First-principles data

At the r2SCAN+U level, KCr(SO4)2 [P-3, trigonal] (at 300 kelvin) shows a lattice thermal conductivity including grain-boundary scattering (100 nm grains) of 1.9 W/(m·K), a phonon thermal diffusivity Dph of 1.1 mm²/s and an isochoric heat capacity Cv of 2.05 MJ/(m³ K).